{"formula": "VS3", "sg": "No. 63", "xc": "rVV10", "remark": "not the ground state; doubtful: a missing or small moment may come from starting with too little spin, or none", "unit cell volume (16 atoms) [Å³]": 286.6}